Calculated properties

formula; space group; system; theory; result
Cd₃O₂S; No. 9; -; DFT-r2SCAN; "isochoric heat capacity (50 K) 45.6 J/(mol K); isochoric heat capacity (100 K) 77.4 J/(mol K); isochoric heat capacity (200 K) 115.8 J/(mol K); isochoric heat capacity (298 K) 131.4 J/(mol K); isochoric heat capacity (600 K) 144.6 J/(mol K); isochoric heat capacity (1000 K) 147.6 J/(mol K)"
WNbC; No. 164; -; PBEsol+DMFT; electronic heat capacity coefficient γ 2.910 mJ/(mol K²)
CuAlSTe; No. 24; -; PET-OMAD-S (machine-learned potential); "lowest optical phonon at the zone centre (negative if imaginary) 46.72 cm⁻¹; mean linear thermal expansion coefficient at 300 K 7.229 10⁻⁶/K; mean Grüneisen parameter at 300 K 0.861; heat capacity at constant pressure at 300 K 91.44 J/(mol K); entropy at 298.15 K 132.32 J/(mol K)"
TiAgIn; -; (11-20)-oriented film, about 9 Å thick, with Mg for the outermost Ag; PBEsol+DMFT; electronic heat capacity coefficient γ 12.861 mJ/(mol K²)